Simulation summary

1. YScCr2Si2C (Cm, no. 8): r2SCAN meta-GGA nearest neighbours (Cr–C) 1.89 Å, nearest neighbours (Cr–Si) 2.41 Å, nearest neighbours (Si–Si) 2.42 Å, nearest neighbours (Sc–C) 2.46 Å, nearest neighbours (Y–C) 2.58 Å
2. V5GeB2 (I4/mcm, no. 140): r2SCAN meta-GGA nearest neighbours (B–B) 1.90 Å, nearest neighbours (V–B) 2.22 Å, nearest neighbours (V–Ge) 2.49 Å
3. Sr2MgBiP (Cmc2_1, no. 36): r2SCAN+rVV10 nearest neighbours (Mg–P) 2.67 Å, nearest neighbours (Mg–Bi) 2.86 Å, nearest neighbours (Sr–P) 3.10 Å
4. Y8CN3S3 (R-3m, no. 166): r2SCAN meta-GGA nearest neighbours (Y–N) 2.46 Å, nearest neighbours (Y–C) 2.49 Å, nearest neighbours (Y–S) 2.75 Å
5. Hf2MoRu5B2 (P4/mbm): r2SCAN meta-GGA nearest neighbours (Ru–B) 2.21 Å, nearest neighbours (Mo–Ru) 2.63 Å, nearest neighbours (Hf–B) 2.69 Å
6. Ca2AuGa12 (P4/mmm, no. 123): r2SCAN meta-GGA nearest neighbours (Ga–Ga) 2.45 Å, nearest neighbours (Au–Ga) 2.62 Å, nearest neighbours (Ca–Ga) 3.23 Å
7. Pt3Si (I4/mcm, no. 140): r2SCAN meta-GGA nearest neighbours (Pt–Si) 2.41 Å
8. YbZnF4 (P2_1/c, no. 14): r2SCAN meta-GGA nearest neighbours (Zn–F) 2.03 Å, nearest neighbours (Yb–F) 2.23 Å
9. Ag2Ir2O7 (Fd-3m): r2SCAN meta-GGA nearest neighbours (Ir–O) 1.93 Å, nearest neighbours (Ag–O) 2.18 Å
10. Er2Mo2C3 (C2/m, no. 12): r2SCAN meta-GGA nearest neighbours (Mo–C) 2.02 Å, nearest neighbours (Er–C) 2.39 Å
11. ScNi5Ga7 (Imm2, no. 44): r2SCAN meta-GGA nearest neighbours (Ni–Ga) 2.38 Å, nearest neighbours (Ga–Ga) 2.59 Å, nearest neighbours (Sc–Ga) 2.75 Å
12. YSc5Rh6 (Cmmm): r2SCAN meta-GGA nearest neighbours (Sc–Rh) 2.76 Å, nearest neighbours (Y–Rh) 2.85 Å
13. Na4Y3NpTe8 (R-3m, no. 166): r2SCAN+rVV10 nearest neighbours (Y–Te) 3.09 Å, nearest neighbours (Np–Te) 3.14 Å, nearest neighbours (Na–Te) 3.18 Å
14. K2Tl2SnO6 (C2/m): r2SCAN meta-GGA nearest neighbours (Sn–O) 2.09 Å, nearest neighbours (Tl–O) 2.28 Å, nearest neighbours (K–O) 2.74 Å
15. KInCl2 (P4/mmm, no. 123): r2SCAN+rVV10 nearest neighbours (In–Cl) 3.13 Å, nearest neighbours (K–Cl) 3.13 Å
16. C3H12GaP (P2_1/m, no. 11): r2SCAN+rVV10 nearest neighbours (C–H) 1.09 Å, nearest neighbours (Ga–H) 1.57 Å, nearest neighbours (C–P) 1.81 Å
17. Fr5ReO6 (C2/m): r2SCAN meta-GGA nearest neighbours (Re–O) 1.90 Å, nearest neighbours (Fr–O) 2.90 Å
18. BaRh3Pb6 (Cmcm, no. 63): r2SCAN meta-GGA nearest neighbours (Rh–Pb) 2.65 Å, nearest neighbours (Ba–Pb) 3.58 Å
19. BiInS2 (P3m1, no. 156): r2SCAN+rVV10 nearest neighbours (In–S) 2.56 Å, nearest neighbours (Bi–S) 2.57 Å
20. Sc2AuZn2 (Cm, no. 8): r2SCAN meta-GGA nearest neighbours (Zn–Zn) 2.61 Å, nearest neighbours (Au–Zn) 2.73 Å, nearest neighbours (Sc–Au) 2.77 Å, nearest neighbours (Sc–Zn) 2.80 Å
21. ZrAu2Zn3 (P6/mmm, no. 191): r2SCAN meta-GGA nearest neighbours (Zn–Zn) 2.57 Å, nearest neighbours (Au–Zn) 2.66 Å, nearest neighbours (Zr–Au) 2.97 Å
22. Hf11N12 (P-1): r2SCAN meta-GGA nearest neighbours (Hf–N) 2.18 Å
23. KHTeOF4 (P2_1, no. 4): r2SCAN meta-GGA nearest neighbours (H–O) 0.98 Å, nearest neighbours (H–F) 1.71 Å, nearest neighbours (Te–O) 1.91 Å, nearest neighbours (Te–F) 1.99 Å, nearest neighbours (K–F) 2.58 Å
24. Sc4SeS3 (P63/mmc): r2SCAN meta-GGA nearest neighbours (Sc–S) 2.56 Å, nearest neighbours (Sc–Se) 2.77 Å
25. La10Sn3Sb3 (P-62m, no. 189): r2SCAN meta-GGA nearest neighbours (La–Sb) 3.25 Å, nearest neighbours (La–Sn) 3.27 Å, nearest neighbours (La–La) 3.37 Å
26. NiRhZnGe (I-4m2, no. 119): r2SCAN meta-GGA nearest neighbours (Ni–Ge) 2.58 Å, nearest neighbours (Ni–Zn) 2.58 Å, nearest neighbours (Rh–Zn) 2.58 Å
27. La5YAg4 (P4/mmm, no. 123): r2SCAN meta-GGA nearest neighbours (La–Ag) 3.27 Å, nearest neighbours (La–Y) 3.68 Å
28. ordered LiTa0.125Nb0.875O3 (R3, no. 146): r2SCAN meta-GGA nearest neighbours (Nb–O) 1.88 Å, nearest neighbours (Ta–O) 1.90 Å, nearest neighbours (Li–O) 2.04 Å
29. Tl5InO4 (C2/m, no. 12): r2SCAN+rVV10 nearest neighbours (In–O) 2.18 Å, nearest neighbours (Tl–O) 2.44 Å
30. Bi2MoO6 (Pbca): r2SCAN meta-GGA nearest neighbours (Mo–O) 1.88 Å, nearest neighbours (Bi–O) 2.20 Å
31. Ba2PtBi6 (P-3m1): r2SCAN+rVV10 nearest neighbours (Pt–Bi) 2.83 Å, nearest neighbours (Ba–Bi) 3.66 Å
32. ordered Cs0.5K0.5BH4 (R-3m, no. 166): r2SCAN meta-GGA nearest neighbours (B–H) 1.22 Å, nearest neighbours (K–H) 2.74 Å, nearest neighbours (Cs–H) 3.09 Å